Within r2SCAN meta-GGA, Mg5CrRh6 [Immm] is found to have an elastic stiffness C44 of 85.2 GPa, an elastic stiffness C55 of 57.0 GPa and an elastic stiffness C66 of 85.9 GPa.